DFT results

formula, space group, system, method, remark, result
Cu2Ag2Al, No. 139, -, PET-MAD-S 1.6 (machine-learned potential), -, shear modulus (VRH average) 40.73 GPa; aggregate Young's modulus Y (VRH) 108.5 GPa; elastic stiffness constant C11 150.2 GPa; elastic stiffness constant C12 81.15 GPa; elastic stiffness constant C13 98.83 GPa; elastic stiffness constant C33 113.2 GPa
Cs4AgI3, No. 229, -, r²SCAN, -, theoretical density 4.40 g/cm^3; E_hull (compound itself excluded from the hull) 37 meV per atom; E_coh 2.47 eV/atom
Mg2Mn3TiS8, No. 12, -, r²SCAN, -, elastic modulus c11 110 GPa; elastic modulus c12 55.1 GPa; elastic modulus c13 44.1 GPa; elastic modulus c22 115 GPa; elastic modulus c23 51.0 GPa; elastic modulus c33 121 GPa
CdGe0.5Si0.5As2, No. 122, random mixed crystal, r2SCAN+rVV10, -, average volume per atom 24.3 Å^3/atom
C4H7ClN2Na2O4S, No. 74, "C-site vacancy, site 8h at 0 0.18 0.28", r2SCAN+rVV10 with HSE06 band edges, -, ε(+/0) − Ev 0.65 eV; Ec − ε(+/0) 3.21 eV; ε(0/-) − Ev 1.53 eV; Ec − ε(0/-) 2.32 eV; ε(-/2-) − Ev 3.05 eV; Ec − ε(-/2-) 0.80 eV
InGa3As4, P-43m, Si on Ga's site, r2SCAN+rVV10 with HSE06 band edges, further charges may be stable, ε(+/0) − Ev 0.99 eV; Ec − ε(+/0) 0.01 eV
Sc12RhIn3, P4/mmm, -, r²SCAN, -, magnetic moment on the rhodium atom -0.08 μ_B
Sr3La4O9, No. 146, -, MACE-MPA-0 (machine-learned potential), -, formation energy per atom -3.24 eV/atom
Sr2Bi2O7, No. 74, -, r²SCAN, -, electron polaron coupling constant α 1.49; polaronic binding energy of a conduction electron 70 meV; effective mass of the electron polaron 0.40 m_e; mean energy of the longitudinal polar phonons 46 meV
CuPdSn2S6, No. 8, -, BEEF-vdW, -, density of electronic states g(E) within roughly 0.2 eV on either side of the Fermi level 0.228 states/eV per atom; spin polarization near the Fermi level -42.77 %; maximum site-projected spin moment 0.247 μ_B
HfCu4Au, F-43m, -, GGA-PBEsol, -, electron-phonon resistivity at 300 K 28.0 uOhm cm
Fe6CoRh5, Immm, -, r²SCAN, -, per-atom electron population of the occupied Fe(3d) states 6.5; EF-referenced center of mass of the occupied Fe 3d partial DOS -3.97 eV; per-atom electron population of the occupied Co(3d) states 7.8; EF-referenced center of mass of the occupied Co 3d partial DOS -3.01 eV; per-atom electron population of the occupied Rh(4d) states 8.4; EF-referenced center of mass of the occupied Rh 4d partial DOS -3.41 eV
Ce6Mg23Sb, No. 225, -, r²SCAN, -, wavelength at the reflectance minimum 420 nm; dip reflectance 58 %
Ti2HfCN2, No. 164, "P-on-N substitution (site 3 of 3), 1 in 16", GGA-PBEsol, -, ΔE_sub 4.17 eV
AgInTe2(001) [I-42d] deposited on KAs(001) [P212121], -, -, r2SCAN+rVV10, -, work of separation 0.67 J/m2; minimum interfacial distance 2.96 Å; interface dipole (ID) 3.07 eV
SrZnF4, No. 36, -, HSE, -, theoretical band gap 6.88 eV